| Formula | Symmetry | Case | Functional | Paramagnet's gap by DMFT [eV] | Mass enhancement by DMFT | Electronic heat capacity coefficient γ by DMFT, per formula unit [mJ/(mol K²)] | Paramagnet's largest lasting local moment along one axis by DMFT [μB] | Largest instantaneous local moment along one axis by DMFT [μB] |
|---|---|---|---|---|---|---|---|---|
| PtCo₅ | P6̄2m, #189 | double counting: fixed, kelvin: 600 | PBEsol+DMFT at 600 K with a fixed double counting, paramagnetic | 0.0 | 2.2 | 96.9 | 0.9 | 1.67 |